r2SCAN with HSE06 band edges predicts that ruthenium at an interstitial site (Ru_i) in cubic gallium(III) arsenide has a zero-phonon line for electron capture in charge state +2 of 1.11 eV, a relaxation energy for electron capture in charge state +2 of 0.16 eV, an average vibrational quantum for electron capture by a centre of charge +2 of 22 meV, a Huang–Rhys factor S (lower bound, electron capture, q = +2) of 7.1, a classical barrier for electron capture by multiphonon emission at a center of charge +2 of 1.45 eV and an Eem (radiative e⁻ capture, initial charge +2) of 0.95 eV.

r2SCAN gives ThAsO4Cl (C2/m, No. 12) a stiffness matrix element C46 of 1.4 GPa.

r2SCAN predicts that Ru3Sc7 (C2/m, No. 12) has a Re εr at 633 nm wavelength of 4.0 and an imaginary dielectric function ε2(633 nm) of 28.

HSE06 with spin–orbit coupling predicts that electron carriers in anti-bixbyite trimagnesium dinitride has a Seebeck coefficient at 600 K and a carrier concentration of 1e+18 cm⁻³ of -389 uV/K, a Seebeck coefficient at 600 K and a carrier concentration of 1e+19 cm⁻³ of -200 uV/K and a Seebeck coefficient at 600 K and a carrier concentration of 1e+20 cm⁻³ of -64 uV/K.

r2SCAN gives Pd6Ga2P (P-62m) an interband part of Im ε(ω) at a photon energy of 3 eV of 10 and an interband part of Im ε(ω) at a photon energy of 5 eV of 6.7.

r2SCAN+rVV10 gives amorphous Ge23Si5Te62Se10 (remark: a learned potential made the glass; this method failed its lab check; its conductivities tend to be low) a κAF at 300 K of 0.121 W m-1 K-1 and a heat diffusivity at 300 K of 0.104 mm²/s.

AM05 predicts that HHgOF (Pnma, No. 62) (remark: without LO-TO splitting) has a highest phonon wavenumber at q = 0 (without LO–TO splitting) of 3024 cm^-1.

r2SCAN predicts that Au2P7 (C2/m, No. 12) has a stiffness matrix element C11 of 137 GPa, a stiffness matrix element C12 of 39.5 GPa, a stiffness matrix element C13 of 50.9 GPa, a stiffness matrix element C22 of 119 GPa, a stiffness matrix element C23 of 24.6 GPa and a stiffness matrix element C33 of 161 GPa.